First-principles data

Hg2Pb3SnS6 (space group P3m1, no. 156) was studied in PET-OMAD-S (machine-learned potential), where its conventional cell volume (12 atoms) equals 280.5 Å³.